Computed values

AlNiBi2O6 [P4/mmm] / DFT-PBE / magnetic moment per formula unit 0.21 μB
Co2Ir [Cmcm] / DFT (r2SCAN) / total spin moment per formula unit 4.75 μB
CaTlBr3 [Pnma] / DFT (r2SCAN) / total magnetic moment 0.00 μB/formula unit
Ti5Sc2O13 [C2/c] / DFT (r2SCAN) / total magnetic moment 0.00 μB per formula unit
MnY2ZnMg2 [I4mm] / DFT-PBEsol (remark: another spin order may be lower) / net magnetic moment 3.34 μB/formula unit
MnO2 [I-4] / r²SCAN+U / magnetic moment 3.0 μB/formula unit
PtGdGeH [P-6m2] / DFT (r2SCAN) / net magnetic moment 0.00 μB/formula unit
Mn2CoNi [Pmmm] / PW91 (remark: not the ground state) / net moment per formula unit 2.66 μB